Computed values

| Formula | Symmetry | Method | EFG V$_{zz}$ (Rb) [×10²¹ V/m²] | Asymmetry parameter of the electric field gradient at Rb | Rb quadrupolar coupling constant C$_Q$ (absolute value) [MHz] | Highest zero-field quadrupole resonance frequency of the Rb nuclei [MHz] |
|---|---|---|---|---|---|---|
| orthorhombic Rb$_2$Li$_5$B$_7$O$_{14}$ | Ama2 | DFT (r2SCAN) | 3.30 | 0.21 | 10.6 | 5.36 |